DFT results

DFT (r2SCAN) predicts that NaO4RbY2 (#194) has a volume of the unit cell (16 atoms) of 246.2 Å³ and a volume per atom of 15.39 Å³.
DFT (r2SCAN) gives LaMg3Pt (#11) a unit cell volume (10 atoms) of 237.8 Å³.